DFT results

With r2SCAN+rVV10, we obtain for 44.3SiO₂–42CaO–13.6B₂O₃ glass (mol%) (remark: a learned potential made the glass) an average Born dynamical charge of boron of 2.15 e, an average Born dynamical charge of calcium of 2.36 e, an average Born dynamical charge of oxygen of -1.72 e and an average Born dynamical charge of silicon of 3.09 e.
Calculations on InRuLa₅ (No. 123) with r2SCAN yield a La 5d electron count per atom (filled states) of 2.2, a normalized first moment of the occupied La 5d projected density of states about E_F of -1.44 eV, a La 4f electron count per atom (filled states) of 0.2, a normalized first moment of the occupied La 4f projected density of states about E_F of -1.21 eV, a Ru 4d electron count per atom (filled states) of 7.3 and a normalized first moment of the occupied Ru 4d projected density of states about E_F of -2.06 eV.
Calculations on Ga₂Pd₂Mg₇ (No. 12) with r2SCAN yield a mean Bader charge on magnesium atoms of 1.41 e, a mean Bader charge on palladium atoms of -3.29 e and a mean Bader charge on gallium atoms of -1.65 e.
Calculations on Ga₂ZnAu₄Ca (No. 166) with r2SCAN yield a C11 of 140 GPa, a C12 of 86.1 GPa, a C13 of 57.6 GPa, a C33 of 76.8 GPa, a C44 of 6.2 GPa and a C14 of -2.6 GPa.
Calculations on Cr₂Yb₂C₃ (001) (No. 12) (Yb-terminated, with C beneath) with r2SCAN yield a half the trace of the surface stress tensor (tensile positive) of 0.6 N/m.
Calculations on LaBrClI (No. 6) ((1+1) SL) with PBEsol yield a hole effective mass m_h* harmonically averaged over directions of 0.953 m₀, a Hill-averaged shear modulus G_H of 16.10 GPa, an E_Hill of 41.01 GPa, a frequency of the highest optical mode at Γ in the computed cell of 210.4 cm⁻¹, a Voigt-Reuss-Hill Poisson ratio ν_VRH of 0.274 and a polycrystalline longitudinal sound velocity of 3.166 km/s.
With r2SCAN, we obtain for Ir₅Mg₂B₂P (No. 127) (remark: metallic, and in good metals electrons carry most of the heat) a ratio of bulk modulus to shear modulus of 2.42, a compressional wave velocity of 5.24 km/s, a shear sound velocity of 2.71 km/s, a v_m of 3.03 km/s, a Debye characteristic temperature of 388 K and an amorphous limit of the lattice thermal conductivity of 1.1 W/mK.
Calculations on Sc₅As₄P (No. 87) with r2SCAN yield a distance between the nearest scandium and phosphorus atoms of 2.68 Å and a distance between the nearest scandium and arsenic atoms of 2.72 Å.